B1 aluminum nitride, +0.75% uniaxial strain along [001] by HSE06 hybrid DFT => theoretical density 4.143 g/cm^3, ⟨d$_{NN}$⟩ 2.011 Å, minimum first-shell distance around Al 2.011 Å, d$_{max}$ from Al to its first coordination shell 2.031 Å, avg. transverse strain ε$_T$ -0.204 %; vs experiment: unstrained AlN (wurtzite, P63mc): density 3.26 g/cm³ (300 K)
CrSr$_3$N$_4$ (Pnma) by r2SCAN meta-GGA => formation energy relative to the convex hull 38 meV per atom, energy of cohesion 4.55 eV per atom, theoretical density 4.92 g/cm^3
CsMg2Zn2P3 (P-4m2) by r2SCAN meta-GGA => number of electrons in occupied 5p states per Cs atom 6.0, occupied Cs 5p band centre relative to the VBM -8.57 eV, number of electrons in occupied 3d states per Zn atom 10, occupied Zn 3d band centre relative to the VBM -6.89 eV, number of electrons in occupied 3p states per P atom 4.8, occupied P 3p band centre relative to the VBM -2.01 eV
Er5Pd2In4 (Pbam) by r2SCAN meta-GGA => ρ × λ (worst axis) 46.1 ×10⁻¹⁶ Ω m²
GaHf$_4$N$_2$ (P6$_3$/mmc) by r2SCAN meta-GGA => theoretical density 12.47 g/cm^3, energy relative to competing phases 118 meV per atom, energy of cohesion 6.65 eV per atom, total density of states (TDOS) at E$_F$ 0.34 per eV per atom
IrHf$_3$Si$_3$ (C2/m) by r2SCAN meta-GGA => average Bader charge of Hf 1.48 e, average Bader charge of Ir -2.05 e, average Bader charge of Si -0.79 e
TiO$_2$ glass, O interstitial ($\mathrm{O_{i}}$), mean over sites, Fermi level at the valence band's top, against O2 molecules by HSE06 hybrid DFT (remark: this method failed its lab check; a learned potential made the glass) => ΔE$_f$ (charge state +1) -0.63 eV, ΔE$_f$ (charge state 0) 1.14 eV, ΔE$_f$ (charge state -1) 3.88 eV, ΔE$_f$ (charge state -2) 5.57 eV
zinc-blende SiGe (F$\bar{4}$3m), P–O defect pair ($\mathrm{P_{Ge}}$–$\mathrm{O_{i}}$), an ordered alloy by HSE06 hybrid DFT (remark: shallow levels aren't counted) => q$_{max}$ (most positive stable charge) 1 e, q$_{min}$ (most negative stable charge) -1 e